First-principles data

With r2SCAN, we obtain for Zn$_4$Ga$_9$Al$_{11}$ [Cmmm] a ⟨q$_{Bader}$⟩(Zn) of -0.40 e, a ⟨q$_{Bader}$⟩(Ga) of -0.58 e and a ⟨q$_{Bader}$⟩(Al) of 0.62 e.